Within r²SCAN+U, NaMgVCl6 (P-31c) is found to have a chlorine electric field gradient (Vzz) of -8.27 ×10²¹ V/m², a Cl-site field-gradient asymmetry parameter of 0.93, an absolute value of eQV_zz/h at the chlorine nucleus of 16.3 MHz and a highest NQR transition frequency for Cl of 9.28 MHz.
Within DFT (PBEsol), Pb2Zn2Se3Te (C2) is found to have a conduction-band effective mass of 0.43 m₀.
Within r2SCAN meta-GGA, a neutral Ti vacancy in HfTi7N8 (Fm-3m) (under titanium-rich conditions, 24d position at fractional coordinates 0, 0.25, 0.25) is found to have a formation energy before geometry optimization of 3.66 eV and a variation of the total magnetic moment of 0.0 Bohr magnetons.
Within r2SCAN meta-GGA, Mg2MoRh5B2 (P4/mbm) is found to have an imaginary part of the interband dielectric function at 0.5 eV of 55, an imaginary part of the interband dielectric function at 0.75 eV of 37, an imaginary part of the interband dielectric function at 1 eV of 34, an imaginary part of the interband dielectric function at 1.25 eV of 27, an imaginary part of the interband dielectric function at 1.5 eV of 21 and an imaginary part of the interband dielectric function at 2 eV of 19.
V2FeCo2 (Cmc21) was studied in r2SCAN meta-GGA, where its largest magnetic moment from the spin density integrated over an atomic sphere equals 2.09 Bohr magnetons and its energy of the lowest competing magnetic order relative to the lowest altermagnetic order equals -46 meV per magnetic atom.
Ba7Ge4Te5 (Pm) was studied in r2SCAN meta-GGA, where its density ρ equals 4.82 g/cm^3, its decomposition energy (negative if stable) equals 116 meV per atom and its atomisation energy per atom equals 4.02 eV atom⁻¹.
LaZnAl (P6_3mc) (keeping the LaZnIn lattice) was studied in HSE06 hybrid DFT, where its calculated band gap equals 0.00 eV.
Zr substituting for Pr in cuspidine-type Pr4Ga2O9 (4e (0.47, 0.59, 0.19), under optimal growth conditions for forming this defect) was studied in r²SCAN with HSE06 band edges, where its formation energy in the +1 charge state with the Fermi level at the valence band maximum equals -2.55 eV.
tellurium trioxide (TeO3) (Pnna) was studied in r²SCAN + spin-orbit coupling, where its valence-band spin splitting equals 0.00 meV, its valence-band spin-splitting constant equals 0.00 eV Å, its CB spin splitting equals 0.00 meV and its spin-splitting coefficient αCB equals 0.00 eV Å.
Electron transport in Na3RuH7 (P4_2/mnm) was studied in HSE06 + spin-orbit coupling, where its max. power factor/τ (T = 300 K) equals 9.9 ×10¹⁰ W/(m K² s), its max. power factor/τ (T = 600 K) equals 21 ×10¹⁰ W/(m K² s) and its max. power factor/τ (T = 900 K) equals 32 ×10¹⁰ W/(m K² s).
amorphous Ga0.5Hf0.5O1.5N0.17 on GaN was studied in r²SCAN with hybrid band edges (remark: a learned potential made the glass), where its valence band offset Ev(GaN) − Ev(Ga0.5Hf0.5O1.5N0.17) equals 0.601 eV.
Within r²SCAN + spin-orbit coupling, mobile holes (h⁺) in LiMo2O5(AsO4) (Pmmn) is found to have a max. power factor/τ (T = 300 K) of 12 ×10¹⁰ W/(m K² s), a max. power factor/τ (T = 600 K) of 22 ×10¹⁰ W/(m K² s) and a max. power factor/τ (T = 900 K) of 27 ×10¹⁰ W/(m K² s).
Within r²SCAN+U, CuFeIrO6 (P-31c) is found to have a saturation magnetic polarisation Js of 0.73 T and a degree of spin polarisation at the Fermi energy of 23 %.
Within r²SCAN+rVV10, K10Po4Se (I4/m) is found to have a V/N of 45.2 A^3/atom.
Within HSE06 hybrid DFT, LaAl3 (R-3m) is found to have a DOS near EF (about ±0.4 eV) of 0.459 states/eV per atom.
The (0001) surface plane of DyCuPb (P6_3mc) (outermost layer Dy, subsurface Pb) was studied in r2SCAN meta-GGA, where its WF equals 3.32 eV.
Within r²SCAN + spin-orbit coupling, Mn2SiF8 (C2/m) is found to have a magnetocrystalline anisotropy constant of 0.023 MJ/m³ and a magnetocrystalline anisotropy energy of 0.0087 meV per magnetic atom.
Within r²SCAN+rVV10, C10H20I2N2O2Si2 (P2_1/c) is found to have a nitrogen electric field gradient (Vzz) of -6.65 ×10²¹ V/m², a N-site field-gradient asymmetry parameter of 0.22, an absolute value of eQV_zz/h at the nitrogen nucleus of 3.28 MHz, a highest NQR transition frequency for N of 2.65 MHz, a silicon electric field gradient (Vzz) of 11.6 ×10²¹ V/m² and a Si-site field-gradient asymmetry parameter of 0.18.
Within r²SCAN+rVV10, HgIn4P4S (R3m) (temperature: 300 K) is found to have an a-axis phonon thermal conductivity κph of 6.4 W m-1 K-1, a lattice thermal conductivity along the b axis of 6.4 W m-1 K-1 and a LTC along the c-axis of 1.4 W m-1 K-1.
Cs2B2S7 (C2/c) was studied in r²SCAN+rVV10, where its avg. Bader charge (Cs) equals 0.83 e, its avg. Bader charge (B) equals 1.66 e and its avg. Bader charge (S) equals -0.71 e.
Within r2SCAN meta-GGA, CdGaAsS (R3m) is found to have a V/N of 23.9 A^3/atom.
TaWTeSe3 (Pm) was studied in r²SCAN+rVV10, where its modulus of rigidity (G) equals 31.7 GPa, its modulus of elasticity in tension equals 77.3 GPa, its Poisson's ratio σ equals 0.22, its density ρ equals 8.87 g/cm^3, its B equals 35.5 GPa and its universal elastic anisotropy index equals 4.4.
Within r²SCAN+rVV10, the (010) surface plane of Y2TeS2 (Immm) is found to have a specific surface energy of 0.56 J/m2.
Within r2SCAN meta-GGA, MgIrP (Pnma) is found to have a small-sphere absorption in water over the 400–700 nm range of 14 μm²/μm³ and a small-sphere absorption in water over the 700–1350 nm range of 5.5 μm²/μm³.
Within r2SCAN meta-GGA, ScIn2F5 (C2/c) is found to have a scandium electric field gradient (Vzz) of 2.78 ×10²¹ V/m², a Sc-site field-gradient asymmetry parameter of 0.64, an absolute value of eQV_zz/h at the scandium nucleus of 14.8 MHz, a highest NQR transition frequency for Sc of 3.03 MHz, an indium electric field gradient (Vzz) of -7.31 ×10²¹ V/m² and an In-site field-gradient asymmetry parameter of 0.90.
K3Ti(O2)2F3 (Cmcm) was studied in r2SCAN meta-GGA, where its number of electrons in occupied 2p states per F atom equals 5.6 and its occupied F 2p band center relative to the valence band maximum equals -4.12 eV.
YSc2Pd4In (R-3m) was studied in r2SCAN meta-GGA, where its position of the reflectivity dip equals 430 nm and its reflectance R(λ_dip) equals 28 %.
Within r²SCAN+U, Sr2FeO3Cl (P4/nmm) (remark: without LO-TO splitting) is found to have a highest phonon wavenumber at q = 0 (without LO–TO splitting) of 641 cm-1.
Within HSE06 hybrid DFT, Ag2TiF8 (P-3m1) is found to have a largest sphere-integrated Ag moment magnitude of 0.58 Bohr magnetons.
Hf2PNS (P2_1/m) was studied in r²SCAN+rVV10, where its density ρ equals 8.28 g/cm^3, its decomposition energy (negative if stable) equals 105 meV per atom, its atomisation energy per atom equals 6.61 eV atom⁻¹ and its electronic density of states at the Fermi level N(EF) equals 0.08 per eV per atom.
Within r²SCAN+U+rVV10, Cs2TlMnBr6 (Fm-3m) is found to have a cesium electric field gradient (Vzz) of -0.10 ×10²¹ V/m², a Cs-site field-gradient asymmetry parameter of 0.00, an absolute value of eQV_zz/h at the cesium nucleus of 0.0082 MHz, a highest NQR transition frequency for Cs of 0.0017 MHz, a thallium electric field gradient (Vzz) of 0.95 ×10²¹ V/m² and a Tl-site field-gradient asymmetry parameter of 0.00.
Within r²SCAN+rVV10, sodium tetrabromogallate (NaGaBr4) (Pnma) is found to have a mean onsite force constant of the sodium atoms of 23 N/m, a mean onsite force constant of the gallium atoms of 200 N/m and a mean onsite force constant of the bromine atoms of 74 N/m.